Q: What does r²SCAN+rVV10 give for amorphous Si56B25P10Li9 oxide (remark: a learned potential made the glass; the cells have voids; this method failed its lab check; its conductivities tend to be low)?
A: The k<sub>AF</sub> (T = 100 K) is 0.412 W/m-K, the k<sub>AF</sub> (T = 150 K) is 0.560 W/m-K, the k<sub>AF</sub> (T = 200 K) is 0.666 W/m-K, the k<sub>AF</sub> (T = 250 K) is 0.745 W/m-K, the k<sub>AF</sub> (T = 400 K) is 0.892 W/m-K and the k<sub>AF</sub> (T = 500 K) is 0.948 W/m-K.

Q: What does r²SCAN+rVV10 give for a-Se-As-Si-Ge (27 at.% As, 10 at.% Si and 9 at.% Ge, balance Se) (remark: a learned potential made the glass; this method failed its lab check; its conductivities tend to be low)?
A: The k<sub>AF</sub> (T = 100 K) is 0.126 W/m-K, the k<sub>AF</sub> (T = 150 K) is 0.134 W/m-K, the k<sub>AF</sub> (T = 200 K) is 0.138 W/m-K, the k<sub>AF</sub> (T = 250 K) is 0.140 W/m-K, the k<sub>AF</sub> (T = 400 K) is 0.142 W/m-K and the k<sub>AF</sub> (T = 500 K) is 0.143 W/m-K.

Task: estimate the r²SCAN+rVV10 result for amorphous tantalum aluminum oxide (Al/(Ta+Al) = 0.28) (remark: a learned potential made the glass; this method failed its lab check; its conductivities tend to be low).
Answer: k<sub>AF</sub> (T = 600 K) 0.785 W/m-K

Q: What does r²SCAN+rVV10 give for amorphous indium zinc gallium aluminum oxide (Zn/(In+Zn+Ga+Al) = 0.28, Ga/(In+Zn+Ga+Al) = 0.26, Al/(In+Zn+Ga+Al) = 0.18) (remark: a learned potential made the glass; this method failed its lab check; its conductivities tend to be low)?
A: The k<sub>AF</sub> (T = 100 K) is 0.434 W/m-K, the k<sub>AF</sub> (T = 150 K) is 0.574 W/m-K, the k<sub>AF</sub> (T = 200 K) is 0.669 W/m-K, the k<sub>AF</sub> (T = 250 K) is 0.736 W/m-K, the k<sub>AF</sub> (T = 400 K) is 0.841 W/m-K and the k<sub>AF</sub> (T = 500 K) is 0.873 W/m-K.